* half-Heusler SnPtHf: optB86b-vdW volume of the conventional unit cell (Z = 4) 254.6 Å³
* Pd$_{12}$SrB$_{6}$ in R$\bar{3}$m: r2SCAN meta-GGA cell volume V (hexagonal axes, 57 atoms) 774.1 Å³
* Th$_{3}$C$_{2}$Bi$_{2}$ in R$\bar{3}$m: r²SCAN+D4 volume of the unit cell (hexagonal axes, Z = 3) 542.6 Å³
* Ta4Al3 in P6/mmm: PET-MAD-S 1.6 (machine-learned potential) volume of the conventional unit cell 115.2 Å³, number of atoms in the cell 7
* Pb$_{2}$Ge$_{3}$Si$_{3}$ in Amm2: mBEEF cell volume V (16 atoms) 409.9 Å³
* NbVSr$_{2}$O$_{6}$ in P4/mmm: PET-OMat-S (machine-learned potential) volume of the conventional unit cell (10 atoms) 131.2 Å³, volume per atom 13.12 Å³
* NbRuCo2 in Pmm2: DFT (PBEsol) cell volume V 149.8 Å³, number of atoms in the cell 12
* SnGe6Pb in P3m1: SevenNet-0 (machine-learned potential) conventional cell volume 223.5 Å³, number of atoms in the cell 8, volume per atom 27.94 Å³
* Pb5SSe4 in R-3m: DFT (PBE) unit cell volume (hexagonal axes) 880.7 Å³, number of atoms in the cell 30
* GaAu$_{4}$Ag$_{2}$ in C2/m: r2SCAN meta-GGA volume of the unit cell 250.5 Å³, number of atoms in the cell 14
* Bi$_{2}$KO$_{3}$I in P6mm: r²SCAN+rVV10 cell volume (Z = 1) 217.3 Å³, volume per atom 31.04 Å³
* Nb$_{2}$Se$_{5}$ in C2/m: DFT (PBE) unit cell volume 495.6 Å³, number of formula units Z 2
* gallium phosphide in P4$_{2}$/mnm: DFT (PBEsol) unit cell volume (Z = 4) 169.9 Å³
* NbPt3 in Pm-3m: r²SCAN-L cell volume V 63.98 Å³, number of atoms in the cell 4
* magnesium gallate in Cmce: vdW-DF2 unit-cell volume 334.9 Å³, number of formula units Z 4, volume per atom 11.96 Å³
* Ti$_{2}$LuLiO$_{6}$ in Pnma: r2SCAN meta-GGA unit cell volume (Z = 4) 402.4 Å³
* MgHgSe$_{2}$ in Pmmn: vdW-DF2 unit cell volume 245.8 Å³, number of atoms in the cell 8
* Cu$_{2}$Ag$_{2}$TeO$_{6}$ in C2/m: r2SCAN meta-GGA unit cell volume (22 atoms) 301.6 Å³
* Sr2BiTaO6 in Fm-3m: r2SCAN meta-GGA unit cell volume 615.3 Å³, number of atoms in the cell 40
* cubic perovskite barium zirconate: r2SCAN meta-GGA cell volume (5 atoms) 74.42 Å³
* AuHg$_{2}$TlO$_{4}$ in I4/m: rev-vdW-DF2 cell volume (Z = 2) 296.5 Å³, volume per atom 18.53 Å³
* Ag$_{4}$O$_{3}$ in I4$_{1}$/amd: DFT (PBEsol) volume of the unit cell (Z = 4) 442.7 Å³, volume per atom 15.81 Å³
* C$_{14}$H$_{8}$ClNO$_{2}$ in P2$_{1}$2$_{1}$2$_{1}$: r²SCAN+D3(BJ) conventional cell volume (104 atoms) 1079 Å³, volume per atom 10.37 Å³
* ZrTa$_{6}$C$_{7}$ in Immm: r²SCAN+rVV10 conventional cell volume (28 atoms) 315.9 Å³
* Y$_{2}$EuSe$_{4}$ in Pnma: r²SCAN+rVV10 volume of the conventional unit cell (Z = 4) 754.6 Å³
* Rb2Ba2Bi4O11 in Pmm2: r2SCAN meta-GGA cell volume 320.2 Å³, number of atoms in the cell 19, volume per atom 16.85 Å³
* Au$_{9}$Ti$_{2}$Hf in P$\bar{3}$m1: MACE-MPA-0 (machine-learned potential) conventional cell volume (12 atoms) 216.7 Å³, volume per atom 18.06 Å³
* ScCu2InO4 in P-3m1: DFT (PBEsol) unit cell volume (8 atoms) 105.1 Å³
* PbAu$_{2}$ in Fm$\bar{3}$m: DFT (PBEsol) unit-cell volume 285.8 Å³, number of atoms in the cell 12
* SnLa$_{2}$O$_{4}$ in C2/c: r²SCAN+rVV10 unit cell volume (Z = 8) 991.8 Å³
* Sn3GaN in Cmcm: HSE12s unit cell volume (Z = 4) 418.3 Å³, volume per atom 20.91 Å³
* Cs$_{2}$GeI$_{2}$Cl$_{4}$ in I4/mmm: r²SCAN+rVV10 volume of the unit cell 591.3 Å³, number of atoms in the cell 18